{"formula": "barium zirconium titanium oxide Ba2ZrTiO6", "sg": "Fm-3m", "xc": "TM", "unit cell volume [Å³]": 551.2, "number of formula units Z": 4}
{"formula": "cesium lithium selenide CsLiSe", "sg": "P4/nmm", "xc": "PBEsol", "volume of the unit cell [Å³]": 168.0, "number of atoms in the cell": 6}